DFT results

crystal & space group & system & functional & remark & result \\
\hline
WCrSi2C4 & P3m1 & lattice fixed to that of WMoSi2C4 & PBEsol & without LO-TO splitting & highest optical phonon frequency at Γ 762 cm^-1 \\
EuAg2SnS4 & I222 & - & r2SCAN & - & formation energy relative to the convex hull 42 meV per atom; cohesive energy (E_coh) 3.72 eV per atom; crystallographic density Dx 5.41 g/cm³; heat of formation with spin-orbit effects included -0.841 eV per atom \\